1. RbLiCd$_3$O$_4$ (space group Cm, no. 8), uniaxially strained by +1% along [010]: GGA-PBEsol E$_{strain}$ 0.331 meV atom⁻¹, longitudinal stress in uniaxial tension (+) or compression (−) 0.695 GPa
2. chalcopyrite magnesium silicon arsenide (space group I-42d, no. 122), (100)-plane biaxial strain: -1.5%: DFT-LDA E$_{strain}$ 2.987 meV atom⁻¹, half-trace of the in-plane stress tensor (compression negative) -1.397 GPa
3. delafossite copper indium oxide, sheared by +1.5% between the [1-100] and [11-20] axes: GGA-PBEsol E$_{strain}$ 0.480 meV atom⁻¹, shear stress σ$_s$ 0.752 GPa
4. Mg$_4$SiGeO$_8$ (space group F-43m, no. 216), +1.5% biaxial strain in (001), no Poisson relaxation: PET-OMAD-S (machine-learned potential) E$_{strain}$ 5.198 meV atom⁻¹, half-trace of the in-plane stress tensor (compression negative) 5.507 GPa
5. Hf$_3$Ge$_3$N$_8$ (space group R-3m, no. 166), +3% biaxial strain in (11-20), no Poisson relaxation: SevenNet-0 (machine-learned potential) E$_{strain}$ 32.08 meV atom⁻¹, half-trace of the in-plane stress tensor (compression negative) 13.39 GPa
6. Sn$_3$GeO$_8$ (space group P-4m2, no. 115), +2% biaxial strain in (110), no Poisson relaxation: GGA-PBEsol E$_{strain}$ 10.50 meV atom⁻¹, half-trace of the in-plane stress tensor (compression negative) 6.232 GPa
7. Cd$_2$SeTe (space group R3m, no. 160), uniaxially strained by +1% along [0001]: bond-order (force field) E$_{strain}$ 0.549 meV atom⁻¹, longitudinal stress in uniaxial tension (+) or compression (−) 0.574 GPa
8. Ce$_2$Ru$_2$Al$_2$C (space group C2/m, no. 12), uniaxially strained by -1% along [100]: SevenNet-0 (machine-learned potential) E$_{strain}$ 0.435 meV atom⁻¹, longitudinal stress in uniaxial tension (+) or compression (−) -0.726 GPa
9. MgCd3S2Se2 (space group R3m), -1% biaxial strain in the (0001) plane: r2SCAN+SOC E$_{strain}$ 1.809 meV atom⁻¹, half-trace of the in-plane stress tensor (compression negative) -1.398 GPa
10. Hf$_2$CN$_4$ (space group P-3m1, no. 164), under uniaxial strain of +2% in the [0001] direction, other dimensions fixed: GGA-PBEsol E$_{strain}$ 4.702 meV atom⁻¹, longitudinal stress in uniaxial tension (+) or compression (−) 6.495 GPa
11. Li$_2$Ba$_2$ZrS$_5$ (space group C2/m, no. 12), (001)-plane biaxial strain: +0.5%: GGA-PBEsol E$_{strain}$ 0.363 meV atom⁻¹, half-trace of the in-plane stress tensor (compression negative) 0.511 GPa
12. CaIrO3-type magnesium metasilicate, uniaxially strained by -1% along [010]: PET-OMat-S (machine-learned potential) E$_{strain}$ 0.957 meV atom⁻¹, longitudinal stress in uniaxial tension (+) or compression (−) -3.689 GPa
13. HgZn$_4$SSe$_4$ (space group R3m, no. 160), (10-10)-plane biaxial strain: +0.5%: GGA-PBEsol E$_{strain}$ 0.380 meV atom⁻¹, half-trace of the in-plane stress tensor (compression negative) 0.531 GPa
14. Mg$_2$Cd$_3$S$_3$Se$_2$ (space group R3m, no. 160), (0001)-plane biaxial strain: -3%: GGA-PBEsol E$_{strain}$ 13.33 meV atom⁻¹, half-trace of the in-plane stress tensor (compression negative) -2.865 GPa
15. Sn$_3$PbO$_8$ (space group Pm, no. 6), (001)-plane biaxial strain: +2%: r²SCAN E$_{strain}$ 5.678 meV atom⁻¹, half-trace of the in-plane stress tensor (compression negative) 3.901 GPa
16. GaVO4 (space group Cmcm), +0.75% uniaxial strain along [100]: PET-OMat-S+D3(BJ) (machine-learned potential) E$_{strain}$ 0.384 meV atom⁻¹, longitudinal stress in uniaxial tension (+) or compression (−) 1.394 GPa
17. CdZn$_4$S$_2$Te$_3$ (space group R3m, no. 160), (10-10)-plane biaxial strain: +0.8%: GGA-PBEsol E$_{strain}$ 0.979 meV atom⁻¹, half-trace of the in-plane stress tensor (compression negative) 0.765 GPa
18. SnGe$_3$SeTe$_3$ (space group Pm, no. 6), (001)-plane biaxial strain: -0.5%: r2SCAN+rVV10+SOC E$_{strain}$ 0.336 meV atom⁻¹, half-trace of the in-plane stress tensor (compression negative) -0.388 GPa
19. Al$_4$P$_3$As (space group R3m, no. 160), -1.5% biaxial strain in (0001), no Poisson relaxation: GGA-PBEsol E$_{strain}$ 6.378 meV atom⁻¹, half-trace of the in-plane stress tensor (compression negative) -3.260 GPa
20. Cr3Au5 (space group Cmmm), -1.5% biaxial strain in the (001) plane: PET-OMat-S (machine-learned potential) (remark: not the ground state) E$_{strain}$ 3.647 meV atom⁻¹, half-trace of the in-plane stress tensor (compression negative) -2.378 GPa
21. ZnTe (zinc telluride) (space group P6$_4$22, no. 181), (11-20)-plane biaxial strain: -3.6%: Stillinger-Weber (force field) (remark: doubtful: it relaxed to a cell whose proportions differ from the given one's by over 8%) E$_{strain}$ 21.00 meV atom⁻¹, half-trace of the in-plane stress tensor (compression negative) -3.837 GPa
22. Sn$_2$Ge$_3$S$_2$Se$_3$ (space group R3m, no. 160), uniaxially strained by -1.5% along [0001]: MACE-MPA-0 (machine-learned potential) E$_{strain}$ 0.169 meV atom⁻¹, longitudinal stress in uniaxial tension (+) or compression (−) -0.136 GPa
23. CsK$_2$Rb$_2$F$_5$ (space group C2/m, no. 12), under uniaxial strain of -3% in the [001] direction, other dimensions fixed: GGA-PBEsol E$_{strain}$ 2.640 meV atom⁻¹, longitudinal stress in uniaxial tension (+) or compression (−) -1.318 GPa
24. half-Heusler TaFeSb (space group F-43m), +2.4% biaxial strain in the (111) plane, other dimensions held: GGA-PBEsol E$_{strain}$ 24.82 meV atom⁻¹, half-trace of the in-plane stress tensor (compression negative) 9.302 GPa
25. PoO$_2$ (polonium dioxide) (space group Fm-3m, no. 225), (001)-plane biaxial strain: +3%: SOGGA E$_{strain}$ 26.68 meV atom⁻¹, half-trace of the in-plane stress tensor (compression negative) 10.58 GPa
26. KAuO$_2$ (potassium aurate) (space group Cmcm, no. 63), (001)-plane biaxial strain: +1.5%: r²SCAN E$_{strain}$ 1.784 meV atom⁻¹, half-trace of the in-plane stress tensor (compression negative) 0.969 GPa
27. InP (indium(III) phosphide), uniaxially strained by +1.6% along [110]: r²SCAN E$_{strain}$ 1.856 meV atom⁻¹, longitudinal stress in uniaxial tension (+) or compression (−) 1.436 GPa
28. Pb$_2$AlTaO$_6$ (space group Fm-3m, no. 225), (001)-plane biaxial strain: -1%: DFT-LDA E$_{strain}$ 2.704 meV atom⁻¹, half-trace of the in-plane stress tensor (compression negative) -3.618 GPa
29. rhombohedral barium titanium oxide, (11-20)-plane biaxial strain: +0.8%: r²SCAN E$_{strain}$ 1.315 meV atom⁻¹, half-trace of the in-plane stress tensor (compression negative) 1.988 GPa
30. PtNi6Au (space group P4/mmm), -2.25% biaxial strain in the (001) plane, other dimensions held: SevenNet-0 (machine-learned potential) E$_{strain}$ 18.04 meV atom⁻¹, half-trace of the in-plane stress tensor (compression negative) -11.14 GPa
31. BaSr$_3$Ni$_4$Si$_4$ (space group I4mm, no. 107), (100)-plane biaxial strain: +2.25%: r2SCAN+SOC (remark: doubtful) E$_{strain}$ 4.711 meV atom⁻¹
32. MgPb2SnS4 (space group P2/m), +1.2% uniaxial strain along [100]: r²SCAN E$_{strain}$ 0.643 meV atom⁻¹, longitudinal stress in uniaxial tension (+) or compression (−) 0.755 GPa